formula  symmetry  theory  remark  result  experiment
In4GeSb2Te  I-42m, #121  r²SCAN+rVV10  -  distance to the convex hull 6 meV per atom; atomisation energy per atom 3.05 eV/atom; mass per unit volume 5.60 g/cm3; heat of formation with spin-orbit effects included -0.205 eV/atom  -
Ca2LaAgSe4  P2/m  r²SCAN+rVV10  -  distance to the convex hull 77 meV per atom; atomisation energy per atom 4.69 eV/atom; mass per unit volume 5.11 g/cm3  -
La2MgFeO6  C2/m, #12  r²SCAN+U  -  distance to the convex hull 15 meV per atom; mass per unit volume 6.30 g/cm3  -
C13H20O4  C2, #5  r²SCAN+rVV10  -  distance to the convex hull 120 meV per atom; atomisation energy per atom 4.61 eV/atom; mass per unit volume 1.29 g/cm3  -
LiCa3Si2N5  C2/c  r²SCAN  -  distance to the convex hull 0.0 meV per atom; atomisation energy per atom 5.07 eV/atom; mass per unit volume 3.11 g/cm3  -
MnSiF6  P21/c  r²SCAN+U  -  distance to the convex hull 0.0 meV per atom; mass per unit volume 3.33 g/cm3  -
ordered Mg1.5Zn1.5As2  Cm, #8  r²SCAN  -  distance to the convex hull 69 meV per atom; atomisation energy per atom 2.56 eV/atom; mass per unit volume 4.33 g/cm3  -
CaLaMnSnO6  P1, #1  r²SCAN+U  -  distance to the convex hull 40 meV per atom; mass per unit volume 5.97 g/cm3; heat of formation with spin-orbit effects included -2.759 eV/atom  -
Ag2Cu2F5  Imma, #74  r²SCAN+U  -  distance to the convex hull 122 meV per atom; mass per unit volume 6.33 g/cm3  -
CsZn2InCl6  C2/c, #15  r²SCAN+rVV10  -  distance to the convex hull 36 meV per atom; atomisation energy per atom 2.99 eV/atom; mass per unit volume 3.44 g/cm3  -
RbRu2(P2O7)2  P-1, #2  r²SCAN  -  distance to the convex hull 0.0 meV per atom; atomisation energy per atom 5.19 eV/atom; mass per unit volume 3.97 g/cm3  -
ZnAt2O6  P21, #4  r²SCAN  -  distance to the convex hull 0.0 meV per atom; mass per unit volume 7.58 g/cm3; heat of formation with spin-orbit effects included -0.531 eV/atom  -
Cs2Rb5O2Cl3  I4/mmm, #139  r²SCAN+rVV10  -  distance to the convex hull 36 meV per atom; atomisation energy per atom 2.98 eV/atom; mass per unit volume 3.46 g/cm3  -
RbErZnS3  Cmcm, #63  r²SCAN+rVV10  4f levels left out  distance to the convex hull 2 meV per atom; mass per unit volume 4.63 g/cm3  -
HfVF6  Fm-3m, #225  r²SCAN+U  -  distance to the convex hull 0.0 meV per atom; mass per unit volume 4.22 g/cm3; heat of formation with spin-orbit effects included -3.680 eV/atom  -
AcIBrF  R3m, #160  r²SCAN+rVV10  -  distance to the convex hull 10 meV per atom; atomisation energy per atom 4.88 eV/atom; mass per unit volume 6.03 g/cm3; heat of formation with spin-orbit effects included -2.953 eV/atom  -
NdP3O9  C2221  r²SCAN  4f levels left out  distance to the convex hull 0.0 meV per atom; mass per unit volume 3.61 g/cm3  -
MnPaNpO6  P21/c  r²SCAN+U  -  distance to the convex hull 123 meV per atom; mass per unit volume 8.12 g/cm3  -
Rb6MgF8  Fm-3m, #225  r²SCAN  -  distance to the convex hull 47 meV per atom; atomisation energy per atom 3.94 eV/atom; mass per unit volume 3.50 g/cm3  -
CsCaTmBr6  P312, #149  r²SCAN+rVV10  4f levels left out  distance to the convex hull 31 meV per atom; mass per unit volume 3.78 g/cm3  -
Sr2As6O11  P1, #1  r²SCAN  -  distance to the convex hull 5 meV per atom; atomisation energy per atom 4.52 eV/atom; mass per unit volume 4.42 g/cm3  -
Rb6Sn2S7  P212121, #19  r²SCAN+rVV10  -  distance to the convex hull 0.0 meV per atom; atomisation energy per atom 3.43 eV/atom; mass per unit volume 3.30 g/cm3; heat of formation with spin-orbit effects included -1.202 eV/atom  Rb6Sn2S7 (orthorhombic): density 3.18 g/cm³ (single crystal, calculated from X-ray cell)
KOsBr6  C2/c, #15  r²SCAN+rVV10  -  distance to the convex hull 0.0 meV per atom; atomisation energy per atom 2.98 eV/atom; mass per unit volume 4.75 g/cm3; heat of formation with spin-orbit effects included -0.682 eV/atom  -
SrCuTiSe3  Cmcm  r²SCAN  -  distance to the convex hull 54 meV per atom; atomisation energy per atom 4.38 eV/atom; mass per unit volume 5.52 g/cm3  -
Tl3YAs2O6  P-3m1  r²SCAN  -  distance to the convex hull 13 meV per atom; atomisation energy per atom 4.46 eV/atom; mass per unit volume 7.11 g/cm3; heat of formation with spin-orbit effects included -1.655 eV/atom  -
LiPbNpCl6  P-31c, #163  r²SCAN+rVV10  -  distance to the convex hull 80 meV per atom; atomisation energy per atom 3.95 eV/atom; mass per unit volume 4.46 g/cm3; heat of formation with spin-orbit effects included -1.944 eV/atom  -
Rb2Ac2HfSe6  C2/m, #12  r²SCAN+rVV10  -  distance to the convex hull 65 meV per atom; atomisation energy per atom 4.82 eV/atom; mass per unit volume 5.45 g/cm3; heat of formation with spin-orbit effects included -1.884 eV/atom  -
RbFe(CO3)2  R-3  r²SCAN+U  -  distance to the convex hull 0.0 meV per atom; mass per unit volume 3.32 g/cm3  -
C7H6K3N3O4PbS3  P21/m  r²SCAN+rVV10  -  distance to the convex hull 142 meV per atom; atomisation energy per atom 4.69 eV/atom; mass per unit volume 2.43 g/cm3; heat of formation with spin-orbit effects included -0.642 eV/atom  -
ordered RbBr0.2Cl0.8  C2/m, #12  r²SCAN+rVV10  -  distance to the convex hull 7 meV per atom; atomisation energy per atom 3.30 eV/atom; mass per unit volume 2.99 g/cm3  -
LaAsS3  P21/m, #11  r²SCAN  -  distance to the convex hull 7 meV per atom; atomisation energy per atom 4.50 eV/atom; mass per unit volume 4.47 g/cm3  -
BSeF  P21/m, #11  r²SCAN+rVV10  -  distance to the convex hull 91 meV per atom; atomisation energy per atom 4.66 eV/atom; mass per unit volume 3.62 g/cm3  -